Calculated properties

Task: estimate the r2SCAN+rVV10 result for triclinic C15H18FeLiN [#2].
Answer: unit-cell volume (Z = 2) 592.6 Å³

Q: What does r2SCAN give for TmRu2Si2 [I4/mmm]?
A: The unit cell volume (Z = 2) is 162.0 Å³ and the volume per atom is 16.20 Å³.

Q: What does r2SCAN give for delta-TaN [Fm-3m]?
A: The unit-cell volume (8 atoms) is 84.96 Å³.

Q: What does LDA give for trigonal Si6GeC5 [#157]?
A: The conventional cell volume is 137.2 Å³, the number of formula units Z is 1 and the volume per atom is 11.44 Å³.

Q: What does HSEsol give for tetragonal IrB (iridium monoboride) [#129]?
A: The unit cell volume is 41.46 Å³ and the number of atoms in the cell is 4.

Q: What does PBE give for monoclinic In3AlP4 [#8]?
A: The cell volume is 398.5 Å³ and the number of formula units Z is 2.

Q: What does PET-MAD-S 1.6+D3(BJ) (machine-learned potential) give for rhombohedral PAt3 [#148] (remark: doubtful: it relaxed to a cell whose proportions differ from the given one's by over 8%)?
A: The cell volume V (hexagonal axes) is 1016 Å³ and the number of atoms in the cell is 24.

Task: estimate the HSE06+D3(BJ) result for SiGeSb2Se6 [R3].
Answer: unit cell volume (hexagonal axes) 748.2 Å³ and number of formula units Z 3

Q: What does PBEsol give for trigonal YAl2S3 [#164]?
A: The unit-cell volume (Z = 1) is 104.8 Å³ and the volume per atom is 17.46 Å³.

Q: What does PBE give for chalcopyrite zinc germanium diarsenide?
A: The conventional cell volume is 375.5 Å³ and the number of formula units Z is 4.

Q: What does LDA give for hexagonal In (indium metal) [#194]?
A: The cell volume V (4 atoms) is 97.90 Å³.

Task: estimate the PET-MAD-S 1.6 (machine-learned potential) result for trigonal NaLiNb2O4 [#164].
Answer: cell volume V 81.98 Å³ and number of formula units Z 1